According to r2SCAN + SOC, Pt₂Pd₈Ir (space group #12) has a MAE density of 5.08 MJ/m³, a magnetic anisotropy energy (MAE) of 5.2 meV per magnetic atom, a magnetocrystalline anisotropy field μ₀H_A of 44 T, a κ (magnetic hardness) of 8.63, a theoretical maximum energy product of 17 kJ/m³ and a magnetic polarization J (spin only) of 0.29 T. According to r2SCAN + SOC, K₃CaAs₂O₈ (space group #12) has a MAE density of 0.0027 MJ/m³, a magnetic anisotropy energy (MAE) of 0.0019 meV per magnetic atom and a magnetic polarization J (spin only) of 0.05 T. At the r2SCAN + SOC level, ZnRh₆Fe₅ (space group #71) shows a MAE density of 0.15 MJ/m³, a magnetic anisotropy energy (MAE) of 0.030 meV per magnetic atom, a magnetocrystalline anisotropy field μ₀H_A of 0.23 T, a κ (magnetic hardness) of 0.27, a theoretical maximum energy product of 260 kJ/m³ and a magnetic polarization J (spin only) of 1.63 T. At the r2SCAN + SOC level, CoIr2Ga3 (space group P4/mmm) shows a MAE density of 0.86 MJ/m³ and a magnetic anisotropy energy (MAE) of 0.43 meV per magnetic atom. At the r2SCAN + SOC level, BaTiCuAs2 (space group I-4m2) shows a MAE density of -0.10 MJ/m³, a magnetic anisotropy energy (MAE) of -0.072 meV per magnetic atom and a magnetic polarization J (spin only) of 0.08 T. According to r2SCAN + SOC, V₂CrAg₂S₆ (space group #12) has a MAE density of 0.053 MJ/m³ and a magnetic anisotropy energy (MAE) of 0.024 meV per magnetic atom. According to r2SCAN + SOC, Co₃Nb₂Ge (space group #194) has a MAE density of -2.17 MJ/m³, a magnetic anisotropy energy (MAE) of -0.37 meV per magnetic atom and a magnetic polarization J (spin only) of 0.91 T. At the r2SCAN + SOC level, Ru₂MnTa (space group #123) shows a MAE density of 0.90 MJ/m³. At the r2SCAN + SOC level, Zr3Fe2Co (space group P4/mmm) shows a MAE density of -0.29 MJ/m³, a magnetic anisotropy energy (MAE) of -0.059 meV per magnetic atom and a magnetic polarization J (spin only) of 0.23 T. At the r2SCAN + SOC level, Rb3MnCl5 (space group I4/mcm) shows a MAE density of -0.0009 MJ/m³. According to r2SCAN + SOC, Li4CrOsO6 (space group C2) has a MAE density of 3.18 MJ/m³ and a magnetic anisotropy energy (MAE) of 1.0 meV per magnetic atom. According to r2SCAN + SOC, VSe2 (space group R-3m) has a MAE density of -0.97 MJ/m³, a magnetic anisotropy energy (MAE) of -0.38 meV per magnetic atom and a magnetic polarization J (spin only) of 0.20 T. At the r2SCAN + SOC level, Mn₅Ti₄Hf (space group #123) shows a MAE density of 4.75 MJ/m³, a magnetic anisotropy energy (MAE) of 0.89 meV per magnetic atom, a magnetocrystalline anisotropy field μ₀H_A of 22 T, a κ (magnetic hardness) of 4.43, a theoretical maximum energy product of 61 kJ/m³ and a magnetic polarization J (spin only) of 0.55 T. At the r2SCAN + SOC level, Co₉ZrY₂ (space group #166) shows a MAE density of 1.67 MJ/m³, a magnetic anisotropy energy (MAE) of 0.20 meV per magnetic atom, a magnetocrystalline anisotropy field μ₀H_A of 5.2 T, a κ (magnetic hardness) of 1.80, a theoretical maximum energy product of 128 kJ/m³ and a magnetic polarization J (spin only) of 0.80 T. At the r2SCAN + SOC level, Mn₅Sb (space group #65) shows a MAE density of 0.18 MJ/m³, a magnetic anisotropy energy (MAE) of 0.021 meV per magnetic atom, a magnetocrystalline anisotropy field μ₀H_A of 1.2 T, a κ (magnetic hardness) of 1.23, a theoretical maximum energy product of 30 kJ/m³ and a magnetic polarization J (spin only) of 0.39 T. At the r2SCAN + SOC level, NbVO4 (space group C2/m) shows a MAE density of 0.068 MJ/m³ and a magnetic anisotropy energy (MAE) of 0.033 meV per magnetic atom.